Simulation summary

When Ge-doped Zr Σ7(21-30) GB is calculated with VASP (PBEsol), the boundary energy is 0.273 J/m², the segregation energy is -0.678 eV per solute, the segregation energy of the least bound solute is -0.678 eV and the boundary expansion is 0.287 Å.

We ran PBE on Ti Σ7(21-30) with two B and found that its boundary energy is -0.157 J/m², its work of separation is 3.46 J/m² and its segregation energy is -0.892 eV per solute.